When monoclinic K$_3$LaEr$_2$Se$_6$ [C2/m, no. 12] is calculated with r²SCAN+rVV10, the energy offset between the first and second valence bands is 0.00 eV.
When orthorhombic NaCaAs [Pnma, no. 62] is calculated with r2SCAN, the energy offset between the first and second valence bands is 0.00 eV.
We ran r2SCAN on monoclinic Cs$_2$PbHgO$_4$ [C2, no. 5] and found that its energy offset between the first and second valence bands is 0.18 eV.
When monoclinic Rb$_3$Au$_2$TlBi$_2$ [Pm, no. 6] is calculated with r²SCAN+rVV10, the energy offset between the first and second valence bands is 0.93 eV.
When orthorhombic BaY$_2$O$_4$ [Cmcm, no. 63] is calculated with r2SCAN, the energy offset between the first and second valence bands is 0.00 eV.
We ran r²SCAN+rVV10 on tetragonal Rb$_2$TlTaS$_4$ [I-4, no. 82] and found that its energy offset between the first and second valence bands is 0.86 eV.
When monoclinic CaTeF$_6$ [C2/m, no. 12] is calculated with r2SCAN, the energy offset between the first and second valence bands is 2.68 eV.
When YH2Br [R-3m] is calculated with r²SCAN+rVV10, the energy offset between the first and second valence bands is 1.63 eV.